DFT results

Within r²SCAN, RbCdHfF$_7$ in Cmcm, #63 is found to have an a-axis hole mass m$_h$,a of 14 m_0 and a hole effective mass along the b axis of 14 m_0.

The (0001) surface plane of Sr$_9$Sn$_3$O$_2$ in P$\bar{3}$m1, #164 (terminated by Sr$_3$Sn over O, Sr$_3$Sn and O, from the bulk band edges) was studied in HSE, where its surface electron affinity equals 3.1 eV.

Cr3IrS6 in R-3 was studied in HSE, where its theoretical bandgap equals 1.4 eV.

Within r²SCAN, Ca$_2$RhNbO$_6$ in P2$_1$/c, #14 is found to have a second-order elastic constant C$_{44}$ of 84.1 GPa, a second-order elastic constant C$_{55}$ of 67.2 GPa, a second-order elastic constant C$_{66}$ of 125 GPa, a second-order elastic constant C$_{15}$ of -4.3 GPa, a second-order elastic constant C$_{25}$ of -9.9 GPa and a second-order elastic constant C$_{35}$ of 24.6 GPa.

Within HSE12s, FeNi$_2$ZnN in P4/mmm, #123 (remark: doubtful) is found to have a theoretical bandgap of 0.0 eV.

Within r2SCAN+SOC, conduction-band electrons in skutterudite IrSb$_3$ (remark: The undoped crystal's own electrons and holes change the coefficient by 10 μV/K or more up to 10¹⁸ per cm³ at 600 K and up to 10¹⁹ at 900 K, and the second set's often at heavier doping and lower temperature too. Those values, of which some even have their sign reversed, hang on the gap, and on giving electrons and holes the same relaxation time. HSE06 gives these bands a gap of 0.70 eV) is found to have a max. power factor/τ (T = 300 K) of 12 ×10¹⁰ W/(m K² s), a max. power factor/τ (T = 600 K) of 29 ×10¹⁰ W/(m K² s) and a max. power factor/τ (T = 900 K) of 48 ×10¹⁰ W/(m K² s).

rutile CoF$_2$ was studied in r2SCAN+D3 (remark: D3 may have made this false; in its own antiferromagnetic order), where its magnetic moment per atom equals 0.0 μ_B/atom.

La2ZnIrO6 in P21/c was studied in r²SCAN, where its theoretical density equals 8.32 g cm⁻³, its energy above the convex hull of competing phases equals 12 meV atom⁻¹ and its cohesive energy per atom equals 5.83 eV/atom.

Within r²SCAN, Zr$_4$FeRh$_3$ in P4/mmm, #123 is found to have a product of resistivity and electron mean free path along the least favourable axis of 61.9 ×10⁻¹⁶ Ω m².

ZnWN$_2$ in P6$_3$mc, #186 (at a temperature of 600 K) was studied in r²SCAN, where its frequency at 50% cumulative lattice thermal conductivity for 100 nm grains equals 141 cm⁻¹ and its frequency at 90% cumulative lattice thermal conductivity for 100 nm grains equals 219 cm⁻¹.

MoO$_3$ in R3c, #161 was studied in r²SCAN, where its largest linear electro-optic coefficient equals 36.1 pm/V, its maximum electro-optic figure of merit n³r equals 422 pm/V and its maximum electro-optic figure of merit n³r/ε (ε along the field) equals 24.2 pm/V.

AgZn7 in Fm-3m was studied in r²SCAN, where its shortest Ag–Zn distance equals 2.74 Å and its closest Zn–Zn contact distance equals 2.74 Å.

La$_3$TiAs$_5$ in P6$_3$/mcm, #193 was studied in r²SCAN, where its imaginary part of the interband dielectric function at 0.5 eV equals 30, its imaginary part of the interband dielectric function at 0.75 eV equals 22, its imaginary part of the interband dielectric function at 1 eV equals 12, its imaginary part of the interband dielectric function at 1.25 eV equals 8.7, its imaginary part of the interband dielectric function at 1.5 eV equals 11 and its imaginary part of the interband dielectric function at 2 eV equals 16.

the Ge/a-Hf$_{0.6}$La$_{0.4}$O$_{1.8}$ interface was studied in r2SCAN with hybrid band edges (remark: a learned potential made the glass; this method failed its lab check), where its conduction band offset E$_c$(Hf$_{0.6}$La$_{0.4}$O$_{1.8}$) − E$_c$(Ge) equals 2.794 eV and its valence band offset E$_v$(Ge) − E$_v$(Hf$_{0.6}$La$_{0.4}$O$_{1.8}$) equals 2.423 eV.

Within r²SCAN, CsSbO3 in R-3 is found to have a shortest Sb–O distance of 2.01 Å and a shortest Cs–O distance of 2.78 Å.

cubic GaP(110) with a cubic ZnS(110) overlayer was studied in r2SCAN+rVV10 with HSE06 band edges, where its valence band offset E$_v$(ZnS) − E$_v$(GaP) equals -1.09 eV and its conduction band offset E$_c$(ZnS) − E$_c$(GaP) equals 0.0994 eV. In the lab, the interface of ZnS with GaP shows a valence band offset of 0.83 eV (GaP's edge is the higher).

Within GGA-PBEsol, Sr$_2$Mg$_2$BiSb in P4/nmm, #129 (periodic 2/2 multilayer) is found to have a formation energy from the elements of -0.7 eV/atom.

Within r2SCAN+rVV10 shifted to the HSE06 gap, C$_{13}$H$_{13}$BrN$_2$O$_4$ in P$\bar{1}$, #2 is found to have an E$_{onset}$ (direct absorption, α = 1/μm) of 3.05 eV, a theoretical absorption edge offset above E$_g$ of 0.04 eV, an E$_{onset}$ (direct absorption, α = 10/μm) of 3.86 eV, a linear absorption coefficient (direct transitions, 589 nm) of 0.00 per μm and a limiting efficiency of a 0.5-micrometre-thick solar cell based on the direct absorption spectrum of 1.9 %.

Within r²SCAN, Ta$_3$Fe$_2$Ru in P4/mmm, #123 is found to have a ħω_p (intraband, unscreened) of 4.25 eV, a minimum unscreened plasma energy over polarizations of 3.09 eV, a lowest plasmon energy of 21.90 eV, a total solar absorptance of an opaque surface of 43 %, a daylight transmission at 10 nm thickness of 18 % and a hyperbolic window width of 0.00 eV.

Within r²SCAN, Bi2RuO6 in C2/m is found to have a V$_{zz}$(Ru) of 13.8 ×10²¹ V/m², an EFG asymmetry parameter η at the Ru site of 0.86, a size of the Ru NMR quadrupolar coupling C$_Q$ of 154 MHz and a maximum ruthenium nuclear quadrupole resonance (NQR) frequency of 41.6 MHz.

C54-TiSi$_2$(311)/Si(111) interface with interstitial F (incorporated dose: 1.3x10^14 at/cm2) was studied in r²SCAN (remark: another sort of site lies lower; the contact is strongly strained; an idealized interface; this method failed its lab check), where its E$_{seg}$ (from bulk Si) equals -1.37 eV, its ΔE$_{seg}$ from C54-TiSi$_2$ equals -2.09 eV and its E$_{bulk}$(C54-TiSi$_2$) − E$_{bulk}$(Si) of the dopant equals 0.72 eV.

Within r²SCAN, VCrPt$_6$ in P$\bar{6}$m2, #187 is found to have a net magnetization of 0.11 T and a spin polarisation at the Fermi level of 28 %.

Ca$_4$Bi$_2$Sb in I$\bar{4}$2d, #122 was studied in r2SCAN+rVV10, where its imaginary part of the interband dielectric function at 0.5 eV equals 43, its imaginary part of the interband dielectric function at 0.75 eV equals 15, its imaginary part of the interband dielectric function at 1 eV equals 5.6, its imaginary part of the interband dielectric function at 1.25 eV equals 5.2, its imaginary part of the interband dielectric function at 1.5 eV equals 2.6 and its imaginary part of the interband dielectric function at 2 eV equals 1.4.

Cu$_2$MgTe$_3$ in P2$_1$/m, #11 was studied in r2SCAN+rVV10, where its hyperbolic window width equals 2.14 eV and its absorptive part ε$_2$ of the interband dielectric function averaged from 800 to 2500 nm equals 4.6.

Within r2SCAN+rVV10, orthorhombic UI2Cl in Cmcm is found to have an energy above hull (E$_{hull}$) of 16 meV atom⁻¹, a cohesive energy per atom of 4.16 eV/atom, a theoretical density of 6.26 g cm⁻³ and a SOC-corrected formation energy of -1.548 eV/atom.

The (2 0 1) surface plane of Zn$_2$Te$_3$O$_8$ in C2/c, #15 (terminated by Te over O, O, 2 O and Zn, from the bulk band edges) was studied in HSE, where its surface electron affinity equals 2.2 eV.

Mn$_4$Fe$_8$GeSi$_3$ in R$\bar{3}$m, #166 was studied in r²SCAN, where its shortest Mn–Fe distance equals 2.37 Å, its shortest Fe–Si distance equals 2.40 Å and its shortest Fe–Ge distance equals 2.42 Å.

KTlBeF$_6$ in P2$_1$/m, #11 was studied in r²SCAN, where its energy above hull (E$_{hull}$) equals 0.0 meV atom⁻¹, its cohesive energy per atom equals 4.13 eV/atom, its theoretical density equals 5.29 g cm⁻³ and its SOC-corrected formation energy equals -2.777 eV/atom.

Within r2SCAN+U, Li5Ni4MnO10 in P-1 is found to have an electron density-of-states effective mass of 2.2 m_0, an effective density of states in the conduction band at room temperature of 8.1e+19 cm⁻³, a gap to the next-higher conduction band in the same spin channel of 0.04 eV, an exchange splitting between the conduction band minima of the two spin channels of 1.39 eV, a valence-band hole effective mass of 3.2 m_0 and a density of states effective mass of holes of 3.6 m_0.

Within r²SCAN, La$_4$W$_3$N$_{10}$ in I4/mmm, #139 is found to have an absorptive part ε$_2$ of the interband dielectric function averaged from 800 to 2500 nm of 10.

K$_2$NiMo$_2$O$_8$ in Cmce, #64 was studied in r2SCAN+U, where its V$_{zz}$(Ni) equals 0.71 ×10²¹ V/m², its EFG asymmetry parameter η at the Ni site equals 0.54, its size of the Ni NMR quadrupolar coupling C$_Q$ equals 2.77 MHz and its maximum nickel nuclear quadrupole resonance (NQR) frequency equals 1.45 MHz.

Within r2SCAN+rVV10, Tl3CeBi2Se6 in C2/m is found to have a magnetic moment per atom of 0.1 μ_B/atom.